Calculated properties

With PET-OMat-S (machine-learned potential), we obtain for LuCoF5 (C2/c) a volume of the unit cell (28 atoms) of 401.8 Å³.

With EAM (force field), we obtain for NiPdFe (I4mm, no. 107) a unit cell volume (6 atoms) of 75.51 Å³.

Calculations on B1-molybdenum mononitride (Fm-3m, no. 225) with PBEsol yield a unit-cell volume of 78.90 Å³, a number of atoms in the cell of 8 and a volume per atom of 9.862 Å³.

Calculations on BiAu2La (P63/mmc, no. 194) with r2SCAN+rVV10 yield a cell volume V (Z = 2) of 199.2 Å³ and a volume per atom of 24.90 Å³.

Calculations on Ru2Pt2GeSi3 (Pm) with PET-OMat-S (machine-learned potential) yield a unit cell volume of 118.1 Å³, a number of formula units Z of 1 and a volume per atom of 14.77 Å³.

With PBE, we obtain for rock salt zinc sulfide (Fm-3m, no. 225) a volume of the conventional unit cell of 132.3 Å³ and a number of formula units Z of 4.

With HSE06, we obtain for AlCuTi2 (P4/mmm, no. 123) a unit cell volume of 60.52 Å³ and a number of formula units Z of 1.

Calculations on CuMnO4H2 (Cm, no. 8) with r2SCAN+rVV10 yield a cell volume V of 140.0 Å³ and a number of atoms in the cell of 16.

With r2SCAN, we obtain for UAsTe (I4/mmm, no. 139) a cell volume V (Z = 4) of 312.7 Å³ and a volume per atom of 26.06 Å³.

Calculations on Mg (magnesium) (I4/mmm, no. 139) with r2SCAN yield a cell volume V of 45.04 Å³, a number of atoms in the cell of 2 and a volume per atom of 22.52 Å³.

With HSE12s, we obtain for ordered Ge0.375Si0.625 (R3m, no. 160) a unit cell volume (hexagonal axes) of 504.6 Å³ and a number of atoms in the cell of 24.

Calculations on AlGa2La2As5 (I-4m2, no. 119) with HISS yield a conventional cell volume (20 atoms) of 571.0 Å³ and a volume per atom of 28.55 Å³.

Calculations on ordered Sn0.25Si0.5Ge0.25 (Fmm2, no. 42) with PET-OMAD-S (machine-learned potential) yield a unit-cell volume of 404.1 Å³, a number of atoms in the cell of 16 and a volume per atom of 25.25 Å³.

Calculations on Sc5SiSe4 (I4/m, no. 87) with r2SCAN+rVV10 yield a cell volume of 405.2 Å³ and a number of atoms in the cell of 20.

With r2SCAN, we obtain for AuAgPd10 (P4/mmm, no. 123) a unit cell volume of 183.7 Å³, a number of formula units Z of 1 and a volume per atom of 15.31 Å³.

Calculations on zinc blende boron arsenide with GFN1-xTB (tight binding) yield a cell volume of 104.5 Å³ and a number of formula units Z of 4.